Calculated properties

NbN (niobium(III) nitride) [Pm-3m], on the lattice of NbO by SevenNet-0 (machine-learned potential) -> lowest zone-center optical phonon frequency (negative if imaginary) -43.38 cm^-1
SbInSe2Te [Cm], on the lattice of SbGaSe2Te by r2SCAN+D3(BJ) -> lowest zone-center optical phonon frequency (negative if imaginary) 39.34 cm^-1
La2CoGe [R3m] by PET-OMat-S (machine-learned potential) -> lowest zone-center optical phonon frequency (negative if imaginary) 58.51 cm^-1
BaTa2O6 (barium metatantalate) [P4/mmm] by r2SCAN -> lowest zone-center optical phonon frequency (negative if imaginary) 41.18 cm^-1, relative permittivity εr (electronic contribution, averaged over directions) 4.912, directionally averaged lattice thermal conductivity κL at 300 K 6.296 W/(m·K), κL perpendicular to c at 300 K 7.854 W/(m·K), κl,avg (300 K, no isotope scattering) 6.304 W/(m·K), directionally averaged long-wavelength refractive index 2.216
Pt4GeSi [P4/mmm] by HSE06 -> lowest zone-center optical phonon frequency (negative if imaginary) 72.69 cm^-1
fluorite-type PtSn2 [Fm-3m], +2.4% biaxial strain in the (110) plane, other dimensions held by HSE06 -> lowest zone-center optical phonon frequency (negative if imaginary) 108.1 cm^-1
Cu2Ga2GeO6 [C2/m], at 9 GPa by HSE06 -> lowest zone-center optical phonon frequency (negative if imaginary) 92.63 cm^-1
SrGa4O7 [C2/c] by PBEsol -> lowest zone-center optical phonon frequency (negative if imaginary) 71.22 cm^-1
HfZrPtSe6 [P3m1], +1% biaxial strain in the (0001) plane, other dimensions held by r2SCAN+rVV10 -> lowest zone-center optical phonon frequency (negative if imaginary) 18.91 cm^-1
Ru2Rh4In5Ga [I4mm], +3% uniaxial strain along [110], other dimensions held by PET-MAD-S 1.6 (machine-learned potential) -> lowest zone-center optical phonon frequency (negative if imaginary) 55.21 cm^-1
Pd3In2Ge [P6/mmm] by MACE-MPA-0 (machine-learned potential) -> lowest zone-center optical phonon frequency (negative if imaginary) -68.79 cm^-1
Be2HgZnS4 [Cm], on the lattice of Be2HgZnSe4 by PBEsol -> lowest zone-center optical phonon frequency (negative if imaginary) 45.55 cm^-1
CsCaSbCl6 [P312] by PET-OMat-S (machine-learned potential) -> lowest zone-center optical phonon frequency (negative if imaginary) 31.06 cm^-1
TaIrAl [P-62m] by PET-MAD-S 1.6 (machine-learned potential) -> lowest zone-center optical phonon frequency (negative if imaginary) 50.04 cm^-1
Ga6Al2P5Sb3 [R3m] by PET-OMAD-S (machine-learned potential) -> lowest zone-center optical phonon frequency (negative if imaginary) 29.32 cm^-1
Al2In2PAsSb2 [Fmm2], -1% uniaxial strain along [100] by PET-OMat-S (machine-learned potential) -> lowest zone-center optical phonon frequency (negative if imaginary) 53.01 cm^-1
La2BiSb [P4/mmm] by PBEsol -> lowest zone-center optical phonon frequency (negative if imaginary) 52.05 cm^-1
Zr2RuAl3 [R-3m] by PET-OMAD-S (machine-learned potential) -> lowest zone-center optical phonon frequency (negative if imaginary) 72.23 cm^-1
MgZnTe2 [P-4m2], -2.25% biaxial strain in the (001) plane by PBEsol -> lowest zone-center optical phonon frequency (negative if imaginary) 36.33 cm^-1, relative permittivity εr (electronic contribution, averaged over directions) 7.149, directionally averaged long-wavelength refractive index 2.674, refractive index difference ne − no -0.021
RbKAg2Se2 [P4mm] by vdW-DF-C09 -> lowest zone-center optical phonon frequency (negative if imaginary) 29.07 cm^-1
MoSi2-type Ti2Pd [I4/mmm], -4.5% biaxial strain in the (100) plane by PET-OMat-S (machine-learned potential) -> lowest zone-center optical phonon frequency (negative if imaginary) 156.7 cm^-1
Pt7AlGe2 [I4/mmm] by PET-OMat-S (machine-learned potential) -> lowest zone-center optical phonon frequency (negative if imaginary) 55.60 cm^-1
CsLi2Cl2I [P2_1/m] by HSE06 -> lowest zone-center optical phonon frequency (negative if imaginary) 22.80 cm^-1
IrCu [P4mm] by PET-OMat-S (machine-learned potential) -> lowest zone-center optical phonon frequency (negative if imaginary) 59.71 cm^-1
ScInS3 [P2_1/m] by LDA -> lowest zone-center optical phonon frequency (negative if imaginary) 35.10 cm^-1
MgZn2S2Se [Imm2] by PBEsol -> lowest zone-center optical phonon frequency (negative if imaginary) 70.32 cm^-1, relative permittivity εr (electronic contribution, averaged over directions) 5.703, directionally averaged lattice thermal conductivity κL at 300 K 12.60 W/(m·K), κl,avg (300 K, no isotope scattering) 13.17 W/(m·K), directionally averaged long-wavelength refractive index 2.388
Zr2Cd [I4/mmm] by LDA -> lowest zone-center optical phonon frequency (negative if imaginary) 101.4 cm^-1
Mn2N (dimanganese nitride) [P6_3/mmc], +1.2% biaxial strain in the (0001) plane by r2SCAN -> lowest zone-center optical phonon frequency (negative if imaginary) 167.0 cm^-1
ScNi2Pb [Fm-3m] by PBEsol -> lowest zone-center optical phonon frequency (negative if imaginary) 93.28 cm^-1
Pt4Si3Ge [Pm], -1% uniaxial strain along [001] by PBEsol -> lowest zone-center optical phonon frequency (negative if imaginary) 13.96 cm^-1
CdY2SiO6 [R-3] by HSE06 -> lowest zone-center optical phonon frequency (negative if imaginary) 129.0 cm^-1
K2Li2SeTe [P4mm] by PET-MAD-S 1.6 (machine-learned potential) -> lowest zone-center optical phonon frequency (negative if imaginary) 78.74 cm^-1